Computed values

Crystal, Symmetry, System, Method, Calculated Eg(surface) [eV]
c-indium sesquioxide, -, "(201) facet, terminated by half a plane of O, with O (out of InO2), In, InO (out of InO2), half a plane of O and O beneath", r²SCAN, 1.21
norsethite barium magnesium carbonate, "R-3m, rhombohedral", "(10-14) facet, O-terminated, with 2 O beneath", r²SCAN, 4.62
PbSnTe2, "R-3m, rhombohedral", "(10-11) facet, terminated by half a plane of Sn, with Te beneath", r²SCAN+rVV10, 0.52